With r2SCAN, we obtain for the (110) surface of Mg₁₁Rh₄In₉ (Cmmm) (slab: large) an adsorption energy of Cl by r2SCAN of -2.47 eV, an adsorption energy of OH by r2SCAN of -2.05 eV and an adsorption energy of Cl less that of OH by r2SCAN of -0.42 eV.